Computed values

| Compound | Space group | Case | Functional | Remark | Formation energy for E$_{F}$ in the middle of the band gap [eV] |
|---|---|---|---|---|---|
| La$_{2}$Si$_{2}$O$_{7}$ | C2/m | europium dopant on a lanthanum site, under the most favorable growth conditions for the defect | r2SCAN with HSE06 band edges | - | 0.42 |
| RuVAs | F$\bar{4}$3m | ruthenium monovacancy, under the most favorable growth conditions for the defect | r2SCAN with HSE06 band edges | further charges may be stable | 2.16 |
| CuHg2BS4 | I-4 | S on Hg's site, site 2c at 0 0.5 0.25, in the growth that favours it most | r2SCAN with HSE06 band edges | further charges may be stable | 1.44 |
| 4H-SiC | - | interstitial magnesium atom, under the most favorable growth conditions for the defect | r2SCAN with HSE06 band edges | further charges may be stable | 5.13 |
| sulvanite-type VCu$_{3}$Se$_{4}$ | - | fluorine dopant on a selenium site, under the most favorable growth conditions for the defect | r2SCAN with HSE06 band edges | - | 1.87 |
| Al$_{2}$SrSb$_{2}$O$_{7}$ | R32 | nitrogen dopant on an oxygen site, 18f site at (-0.0, 0.61, 0.07), most favorable growth conditions for the defect | r2SCAN with HSE06 band edges | - | 3.36 |
| CuLuSrS$_{3}$ | Cmcm | fluorine dopant on a sulfur site, 8f site at (0, 0.37, 0.56), most favorable growth conditions for the defect | r2SCAN with HSE06 band edges | - | 1.41 |
| CuAl3As2Se2 | P-4m2 | interstitial H, in the growth that favours it most | r2SCAN with HSE06 band edges | - | 1.81 |
| chalcopyrite GaCuS$_{2}$ | - | cobalt dopant on a copper site, under the most favorable growth conditions for the defect | r2SCAN with HSE06 band edges | - | 0.25 |
| HgMg$_{4}$S$_{5}$ | R3m | interstitial hydrogen atom, under the most favorable growth conditions for the defect | r2SCAN with HSE06 band edges | - | 1.21 |
| SnIn$_{2}$O$_{5}$ | Cmcm | interstitial hydrogen atom, under the most favorable growth conditions for the defect | r2SCAN with HSE06 band edges | - | -0.84 |
| Sn$_{2}$HgMgAs$_{4}$ | I$\bar{4}$ | mercury monovacancy, under the most favorable growth conditions for the defect | r2SCAN+rVV10 with HSE06 band edges | further charges may be stable | 1.90 |